* CaMgSi2O6 diopside: r2SCAN elastic modulus c11 214 GPa, elastic modulus c12 74.9 GPa, elastic modulus c13 59.2 GPa, elastic modulus c22 183 GPa, elastic modulus c23 63.7 GPa, elastic modulus c33 281 GPa